Simulation summary

With r2SCAN+rVV10, we obtain for MoO<sub>3</sub>(100)/SrS<sub>2</sub>(001) a work of separation of 0.425 J/m², a shortest distance across of 2.64 Å and an interface dipole of 1.36 eV.
With DFT-PBEsol, we obtain for Br<sub>4</sub>Cs<sub>2</sub>Pb [C2/m, #12] a formation energy of -1.6 eV/atom.
Calculations on Cr<sub>2</sub>Na<sub>2</sub>S<sub>6</sub>Ti [C2/m, #12] (evaluated at temperature T = 600 K) with DFT-r2SCAN yield a frequency below which heat is carried in 100 nm grains (50%) of 76 cm-1 and a frequency below which heat is carried in 100 nm grains (90%) of 205 cm-1.
With DFT-r2SCAN, we obtain for Cu<sub>4</sub>Ga<sub>2</sub>LaY<sub>2</sub> [C2/m, #12] an interband ε2 (3 eV) of 6.6 and an interband ε2 (5 eV) of 7.3.
With r2SCAN+rVV10, we obtain for GeHg<sub>3</sub>I<sub>2</sub> [Cmce, #64] a net magnetic moment of 0.0 μB/atom.
Calculations on CaO<sub>6</sub>Zn<sub>5</sub> [P3m1, #156] with MACE-MPA-0 (machine-learned potential) yield an elastic constant C44 of 3.42 GPa and a Poisson's ratio (Hill average) of 0.433.
With PET-OMAD-S (machine-learned potential), we obtain for Cd<sub>4</sub>MgS<sub>5</sub> [I-4m2, #119] a volume of 24 Å³/atom.
With r2SCAN+U, we obtain for Ba<sub>3</sub>CrO<sub>9</sub>Ti<sub>2</sub> [C2/m, #12] a mean Bader charge (Ba) of 1.57 e, a mean Bader charge (Cr) of 2.07 e, a mean Bader charge (Ti) of 2.35 e and a mean Bader charge (O) of -1.28 e.
Calculations on K3Ce2ScSe6 [C2/m] with r2SCAN+rVV10 yield a largest spin moment within a sphere of 1.01 μB.
With DFT-r2SCAN, we obtain for AgCdCuS<sub>4</sub>Si [I-4, #82] a highest mode slope of 7.6 cm-1/GPa, a highest mode Gruneisen parameter of 1.11, a least Gruneisen parameter of modes from 50 cm-1 of 0.3 and a bulk modulus of 73 GPa.
With DFT-r2SCAN, we obtain for FrLi<sub>3</sub>S<sub>2</sub> [C2/m, #12] a distance to the next valence band of 0.06 eV.
With DFT-r2SCAN, we obtain for Ni<sub>5</sub>PdS<sub>8</sub> [F-43m, #216] a Curie temperature of 105 K, a mean field temperature of 135 K, a Curie Weiss temperature of -109 K and a magnon bandwidth of 293 meV.
With r2SCAN+rVV10, we obtain for Co<sub>2</sub>MnSi(110)/Ca<sub>3</sub>PN(110) (remark: this method failed a lab check: work of separation) a work of separation of 1.39 J/m².
Calculations on Ce<sub>2</sub>N<sub>6</sub>NbTa [P2<sub>1</sub>/c, #14] with DFT-r2SCAN yield a formation energy of -1.5 eV/atom.
With r2SCAN with HSE06 band edges, we obtain for Co incorporated on the Si sublattice in disilicon dinitride oxide [Cmc2<sub>1</sub>, #36] a zero phonon line (hole capture at charge -2) of 3.91 eV, a relaxation energy (hole capture at charge -2) of 0.66 eV, a mean phonon energy (hole capture at charge -2) of 106 meV, a lower bound on the Huang Rhys factor (hole capture at charge -2) of 6.3, a classical barrier to nonradiative capture (hole capture at charge -2) of 3.95 eV and an emission peak if radiative (hole capture at charge -2) of 3.24 eV.
Calculations on RbK2Mg2Cl7 [I4/mmm] with r2SCAN+rVV10 yield an energy above hull of 7 meV/atom, a cohesive energy of 3.58 eV/atom and a density of 2.47 g/cm³.
Calculations on Hf<sub>4</sub>Pd<sub>3</sub>Rh [Pm, #6] with DFT-r2SCAN yield a mean Bader basin volume (Hf) of 14.3 Å³, a mean Bader basin volume (Rh) of 22.8 Å³ and a mean Bader basin volume (Pd) of 22.1 Å³.
With DFT-r2SCAN, we obtain for AgMg<sub>2</sub>Pd<sub>5</sub> [Pbam, #55] an interband ε2 (3 eV) of 11 and an interband ε2 (5 eV) of 4.3.
Calculations on the (1 1 1) surface of Be<sub>13</sub>Ca [Fm-3c, #226] (terminated by 3 Be, with Be beneath) with DFT-r2SCAN yield a work function of 4.6 eV.
Calculations on iridium-193 Mössbauer spectra of Al<sub>2</sub>CoGaIr<sub>2</sub>Ti<sub>3</sub> [Amm2, #38] with DFT-r2SCAN yield an isomer shift against Ir metal (Ir) of 1.40 mm/s.
Calculations on Ag<sub>12</sub>InSn<sub>3</sub> [P4/mmm, #123] with r2SCAN+SOC yield a density of states within about 0.4 eV of the Fermi level of 0.313 states/eV per atom.
With DFT-r2SCAN, we obtain for GeLi<sub>2</sub>S<sub>2</sub>Se<sub>2</sub>Sr [C2, #5] (+2% equibiaxial strain in (001), other strain components zero) a lowest optical phonon at the zone centre (negative if imaginary) of 84.09 cm⁻¹, a mean electronic relative permittivity of 4.812 and a long-wavelength refractive index (mean over directions) of 2.194.
Calculations on CdCsSe<sub>3</sub>Sm [Cmcm, #63] with DFT-HSE06 (remark: 4f levels left out) yield a calculated band gap of 3.0 eV. Experimentally, it has a band gap of 2.47 eV (single crystal, (010) face).
Calculations on electrons in Ba3P2S8 [P-3m1] with r2SCAN + SOC yield a Seebeck coefficient at 600 K (doping 1e+18 per cm³) of -515 μV/K, a Seebeck coefficient at 600 K (doping 1e+19 per cm³) of -320 μV/K, a Seebeck coefficient at 600 K (doping 1e+20 per cm³) of -149 μV/K and a Seebeck coefficient at 600 K (doping 1e+21 per cm³) of -41 μV/K.
Calculations on Br<sub>6</sub>CuRbTl [P1, #1] with r2SCAN+rVV10 yield a mean electron effective mass of 16.00 m_e.
Calculations on Hf2GaC [R3m] with DFT-r2SCAN yield a density of states within about 0.4 eV of the Fermi level of 0.302 states/eV per atom.
With WC, we obtain for SiTi<sub>2</sub> [P-62m, #189] a density of states within about 0.4 eV of the Fermi level of 0.738 states/eV per atom.
With DFT-r2SCAN, we obtain for Sn<sub>2</sub>Th [Cmcm, #63] a states at Fermi level with spin-orbit coupling of 0.33 per eV per atom.
Calculations on AlInPSb [Pmm2, #25] with DFT-HSE06 yield a lowest optical phonon at the zone centre (negative if imaginary) of 37.41 cm⁻¹.
With r2SCAN with HSE06 band edges, we obtain for Sr incorporated on the Ag sublattice in AgGaHg<sub>2</sub>S<sub>4</sub> [I-42m, #121] (at the allowed chemical potentials that minimize its formation energy) a formation energy with Fermi level at valence band top (charge +1) of -0.04 eV and a formation energy with Fermi level at valence band top (charge 0) of 1.14 eV.
Calculations on Ga<sub>3</sub>Y<sub>2</sub>Zn [P3m1, #156] with DFT-r2SCAN yield a unscreened plasma energy of free electrons of 4.19 eV, a least unscreened plasma energy over polarisations of 4.13 eV, a lowest plasmon of 14.07 eV, a sunlight absorbed by an opaque piece of 45 %, a daylight through a 10 nm film of 23 % and a width of hyperbolic range of 0.00 eV.
With DFT-r2SCAN, we obtain for NiZr<sub>5</sub> [Cm, #8] a mean Bader charge (Zr) of 0.34 e and a mean Bader charge (Ni) of -1.68 e.